crystal, space group, system, functional, electron mobility along the field by Monte Carlo [cm²/(V s)]
BeSiS3, I-42d, "bands: hse06, direction: fastest, kelvin: 300, field: 20, length: 50", ensemble Monte Carlo (on r2SCAN's valleys corrected by HSE06), 340